First-principles data

* Sr2CaBN3 [P4/mmm]: DFT-r2SCAN cell volume V (7 atoms) 115.7 Å³, volume per atom 16.53 Å³
* beta-lithium orthotantalate: DFT-HSE06 cell volume (Z = 8) 596.5 Å³
* SrLaF5 [C2/c]: BEEF-vdW unit cell volume (28 atoms) 451.8 Å³
* zircon-type europium orthovanadate: DFT-r2SCAN volume of the unit cell (24 atoms) 334.1 Å³
* CdBe2Se3 [Cmc2_1]: DFT-r2SCAN cell volume V (Z = 4) 489.1 Å³
* α-quartz GeO2 [P3221]: PBE+D3(BJ) cell volume V 120.5 Å³, number of formula units Z 3
* Pd4SiGe [Imma]: HISS unit cell volume 355.3 Å³, number of atoms in the cell 24, volume per atom 14.80 Å³
* In5Ge [Cmmm]: DFT-r2SCAN cell volume V 302.8 Å³, number of formula units Z 2
* Sc3MgO [Pm-3m]: DFT-PBEsol unit cell volume 87.64 Å³, number of atoms in the cell 5
* MgRh2PtB [P4/mmm]: DFT-PBEsol volume of the conventional unit cell (Z = 1) 68.06 Å³, volume per atom 13.61 Å³
* KRa2Nb3O10 [Cmc2_1]: DFT-HSE06 volume of the conventional unit cell (Z = 4) 1011 Å³
* NaInTe2 [I4/mcm]: r2SCAN+rVV10 cell volume (Z = 4) 493.4 Å³
* CaV2O6 [C2/m]: MACE-MPA-0 (machine-learned potential) (remark: doubtful: it relaxed to a cell whose proportions differ from the given one's by over 8%) cell volume V 291.6 Å³, number of atoms in the cell 18
* PtCuAl2 [P2/m]: MACE-MPA-0 (machine-learned potential) unit cell volume 57.13 Å³, number of formula units Z 1
* SiSe2 [C222]: PET-OMat-S+D3(BJ) (machine-learned potential) unit cell volume 144.9 Å³, number of atoms in the cell 6
* L12 UIn3: DFT-PBEsol volume of the unit cell 94.68 Å³, number of atoms in the cell 4